{"compound": "Ca2LaNi4Al2", "space_group": "C2/m", "method": "r²SCAN", "B0 [GPa]": 70}